First-principles data

[r²SCAN, harmonic] BeSiN2 (beryllium silicon nitride) in P-4m2: ratio of the frequencies just above and just below the lowest phonon gap in r2SCAN (1 for a gapless spectrum) = 1, phonon zero-point energy computed with the r2SCAN functional = 118.6 meV per atom, harmonic vibrational entropy at 298 K from r2SCAN = 27.6 J/(mol K)